DFT results

r2SCAN run on Na2CuAuH6 in I4/mmm finished: volume of the unit cell = 202.0 Å³, number of atoms in the cell = 20, volume per atom = 10.10 Å³
CHGNet 0.3.0 (machine-learned potential) run on La2SO6 in C2/c finished: cell volume (36 atoms) = 501.4 Å³, volume per atom = 13.93 Å³
r2SCAN run on SrNi2GeP in I4mm finished: unit cell volume = 169.3 Å³, number of atoms in the cell = 10
PET-MAD-S 1.6 (machine-learned potential) run on ScOs2 in P63/mmc finished: cell volume V = 197.6 Å³, number of atoms in the cell = 12
PBE run on ZrHfO4 in P-4m2 finished: unit cell volume = 68.63 Å³, number of formula units Z = 1
r2SCAN run on CuGaCl4 in I-4 finished: unit cell volume (Z = 2) = 301.1 Å³
r2SCAN+rVV10 run on LaGaSe2 in C2 finished: unit-cell volume (16 atoms) = 393.8 Å³
PET-OMAD-S (machine-learned potential) run on ScAu2 in I4/mmm finished: unit cell volume = 106.8 Å³, number of atoms in the cell = 6
r2SCAN+D4 run on wurtzite-derived Zn3MoN4 finished: cell volume V = 192.2 Å³, number of formula units Z = 2, volume per atom = 12.01 Å³
PET-OMat-S (machine-learned potential) run on TiCrS2 in P-3m1 finished: unit cell volume (Z = 1) = 60.66 Å³
HSE06 run on zincospiroffite (Zn2Te3O8) finished: unit-cell volume (52 atoms) = 788.3 Å³
r2SCAN run on tau-MnAl in P4/mmm finished: unit cell volume = 27.78 Å³, number of formula units Z = 1
Stillinger-Weber (force field) run on Cd3ZnSTe2Se in Pm finished: volume of the conventional unit cell = 226.9 Å³, number of atoms in the cell = 8
PET-MAD-S 1.6 (machine-learned potential) run on ordered Al0.8Ga0.2N in Immm finished: volume of the conventional unit cell = 169.4 Å³, number of atoms in the cell = 20
r2SCAN run on Sr2AgAu3Sn4 in P-4m2 finished: volume of the conventional unit cell = 251.6 Å³, number of formula units Z = 1
r2SCAN run on YZr2Co2NiSb3 in P3m1 finished: volume of the unit cell (Z = 2) = 349.4 Å³
AM05 run on WMoSn in I4/mmm finished: volume of the unit cell = 218.6 Å³, number of formula units Z = 4, volume per atom = 18.21 Å³
r2SCAN+rVV10 run on MgZn2P2 in P-3m1 finished: unit cell volume (5 atoms) = 85.50 Å³
r2SCAN run on K3CrAs2 in Ibam finished: unit cell volume = 757.2 Å³, number of formula units Z = 4, volume per atom = 31.55 Å³
r2SCAN+rVV10 run on SrCo2Ge2 in I4/mmm finished: cell volume = 172.8 Å³, number of formula units Z = 2
PET-OMat-S (machine-learned potential) run on CoMoGe2 in P21 finished: conventional cell volume = 114.8 Å³, number of formula units Z = 2
r2SCAN run on ordered W0.5Mo2.5Nb in I4/mmm finished: cell volume V (16 atoms) = 258.8 Å³
PBE run on FeCo3 in Pm-3m finished: cell volume V (4 atoms) = 44.44 Å³, volume per atom = 11.11 Å³
CHGNet 0.3.0 (machine-learned potential) run on HfVO4 in P4/mmm finished: conventional cell volume (Z = 1) = 60.70 Å³